First-principles data

Zr₂WB₆ [No. 191]
functional: r2SCAN
Zr 4d projected DOS at the Fermi level (states/eV per Zr atom): 0.42
W 5d projected DOS at the Fermi level (states/eV per W atom): 0.90
B 2p projected DOS at the Fermi level (states/eV per B atom): 0.091